| Compound | Space group | System | observed | Method | Result |
|---|---|---|---|---|---|
| V<sub>3</sub>Ga | P6<sub>3</sub>/mmc, No. 194 | - | V3Ga (A15, Pm-3n): Sommerfeld coefficient = 96 mJ/(mol K²) | PBEsol+DMFT | electronic specific heat coefficient C<sub>el</sub>/T 20.680 mJ/(mol K²) |
| Ti<sub>2</sub>AgAl<sub>3</sub> (010) surface | Cmmm, No. 65 | 6.2 Å film | - | PBEsol+DMFT | electronic specific heat coefficient C<sub>el</sub>/T 20.244 mJ/(mol K²) |
| Ba2SrSn2 | P4/mbm | - | - | DFT-r2SCAN | distance to the convex hull 93 meV/atom; cohesive energy of the solid 3.20 eV per atom; DOS at E<sub>F</sub> 0.84 per eV per atom; bare electronic specific heat coefficient γ 9.85 mJ/(mol K²); mass density 4.80 g/cm^3; formation energy per atom including spin-orbit coupling -0.725 eV per atom |
| Ta<sub>10</sub>W | C2/m, No. 12 | - | - | DFT-r2SCAN | distance to the convex hull 13 meV/atom; cohesive energy of the solid 7.97 eV per atom; DOS at E<sub>F</sub> 1.10 per eV per atom; bare electronic specific heat coefficient γ 28.5 mJ/(mol K²); mass density 16.89 g/cm^3; formation energy per atom including spin-orbit coupling -0.016 eV per atom |
| BaMgCu2 | P63/mmc | - | - | DFT-r2SCAN | distance to the convex hull 61 meV/atom; cohesive energy of the solid 2.92 eV per atom; DOS at E<sub>F</sub> 0.57 per eV per atom; bare electronic specific heat coefficient γ 5.36 mJ/(mol K²); mass density 4.81 g/cm^3 |
| C<sub>6</sub>ON<sub>2</sub>S<sub>4</sub>F | Cmc2<sub>1</sub>, No. 36 | - | - | r2SCAN+rVV10 | Cv (T = 50 K) 45 J/(mol K); Cv (T = 100 K) 88 J/(mol K); Cv (T = 200 K) 155 J/(mol K); Cv (T = 298 K) 203 J/(mol K); Cv (T = 600 K) 281 J/(mol K); Cv (T = 1000 K) 319 J/(mol K) |
| Ba<sub>2</sub>Ag<sub>2</sub>Pd<sub>2</sub>Sb<sub>3</sub> | I-4m2, No. 119 | - | - | PBEsol+DMFT | electronic specific heat coefficient C<sub>el</sub>/T 3.087 mJ/(mol K²) |
| HfMoC2 | R3m | - | - | DFT-r2SCAN | distance to the convex hull 103 meV/atom; cohesive energy of the solid 7.33 eV per atom; DOS at E<sub>F</sub> 0.02 per eV per atom; bare electronic specific heat coefficient γ 0.24 mJ/(mol K²); mass density 10.86 g/cm^3; formation energy per atom including spin-orbit coupling -0.528 eV per atom |
| Hf2TaAlB8 | P6/mmm | - | - | DFT-r2SCAN | distance to the convex hull 58 meV/atom; cohesive energy of the solid 6.84 eV per atom; DOS at E<sub>F</sub> 0.17 per eV per atom; bare electronic specific heat coefficient γ 4.8 mJ/(mol K²); mass density 9.64 g/cm^3; formation energy per atom including spin-orbit coupling -0.690 eV per atom |
| CaLaAg<sub>3</sub> | Cmcm, No. 63 | - | - | DFT-r2SCAN | distance to the convex hull 20 meV/atom; cohesive energy of the solid 3.21 eV per atom; DOS at E<sub>F</sub> 0.66 per eV per atom; bare electronic specific heat coefficient γ 7.80 mJ/(mol K²); mass density 6.50 g/cm^3 |
| pyrochlore Mn<sub>2</sub>Sb<sub>2</sub>O<sub>7</sub> | - | - | - | r2SCAN+U | phonon contribution to the entropy (T = 50 K) 16 J/(mol K); phonon contribution to the entropy (T = 100 K) 62 J/(mol K); phonon contribution to the entropy (T = 200 K) 154 J/(mol K); phonon contribution to the entropy (T = 298 K) 231 J/(mol K); phonon contribution to the entropy (T = 600 K) 395 J/(mol K); phonon contribution to the entropy (T = 1000 K) 528 J/(mol K) |
| Sr<sub>6</sub>RhPd | C2/m, No. 12 | - | - | r2SCAN+rVV10 | distance to the convex hull 20 meV/atom; cohesive energy of the solid 2.98 eV per atom; DOS at E<sub>F</sub> 0.56 per eV per atom; bare electronic specific heat coefficient γ 10.48 mJ/(mol K²); mass density 3.67 g/cm^3 |